tetragonal intermetallic Sr2Pt4Al3Sn (P-4m2, No. 115) was studied in r²SCAN, where its unit cell volume (Z = 1) equals 205.2 Å³ and its volume per atom equals 20.52 Å³. Within GGA-PBEsol, Lu2GaAl2N5 (I-4m2) is found to have a unit-cell volume of 257.1 Å³ and a number of atoms in the cell of 20. Within GGA-PBEsol, trigonal C3MoSiTi (P3m1, No. 156) is found to have a unit-cell volume of 143.1 Å³ and a number of atoms in the cell of 12. monoclinic ordered YInSe0.5S2.5 (Cm, No. 8) was studied in r²SCAN+D3(BJ), where its cell volume V (20 atoms) equals 517.7 Å³. tetragonal rubidium copper chloride Rb2CuCl4 (P4/mmm, No. 123) was studied in r²SCAN+rVV10, where its unit cell volume equals 221.0 Å³, its number of formula units Z equals 1 and its volume per atom equals 31.57 Å³. Within r²SCAN+SOC, orthorhombic ordered In0.2Ga0.2Al0.6Sb (Imm2, No. 44) is found to have a conventional cell volume (20 atoms) of 608.2 Å³. Within GGA-PBE, monoclinic HfO6Si2 (C2, No. 5) is found to have a volume of the conventional unit cell of 291.6 Å³ and a number of atoms in the cell of 18. orthorhombic Al4P3Sb (Amm2, No. 38) was studied in PET-OMat-S+D3(BJ) (machine-learned potential), where its conventional cell volume equals 355.6 Å³, its number of formula units Z equals 2 and its volume per atom equals 22.23 Å³. Within r²SCAN, ThRu2P2 (I4/mmm) is found to have a unit cell volume of 164.9 Å³ and a number of atoms in the cell of 10. Within r²SCAN, Cu7Si3 (Im-3m) is found to have a unit-cell volume (40 atoms) of 530.4 Å³ and a volume per atom of 13.26 Å³. Within r²SCAN, cubic cobalt hydride CoH (Fm-3m, No. 225) is found to have a conventional cell volume of 53.60 Å³ and a number of atoms in the cell of 8. antifluorite Li2Te (Fm-3m, No. 225) was studied in AM05, where its unit cell volume (12 atoms) equals 273.5 Å³ and its volume per atom equals 22.79 Å³.